Zr₆Pb₂O (space group P4/mnc, No. 128) by r2SCAN -> V/N 20.5 Å3/atom
La2TiO5 (space group Cmcm), temperature: 300 by HSE06 -> highest principal lattice thermal conductivity at 300 K from the Peierls–Boltzmann equation with the HSE06 hybrid functional 4.80 W/(m·K), directionally averaged lattice thermal conductivity κL of the isotopically pure crystal at 300 K from the HSE06 phonon BTE 3.19 W/(m·K), HSE06-BTE ratio of four-phonon to total scattering for heat-conducting modes at T = 300 K 13.3 %, HSE06 BTE mean free path Λ50 at 50% thermal conductivity accumulation at 300 K 14.0 nm, phonon thermal conductivity along a at 300 K from the BTE with HSE06 force constants 4.80 W/(m·K), BTE-calculated LTC along the b axis at 300 K using HSE06 1.80 W/(m·K)